Simulation summary

Ru, shear strain of +3.38% between the [1-100] and [0001] directions; DFT-PBEsol; density of states within about 0.2 eV of the Fermi level 0.800 states/eV per atom; mean Fermi velocity 6.531 10⁵ m/s; energy relative to the unstrained cell 9.942 meV/atom; shear stress 7.023 GPa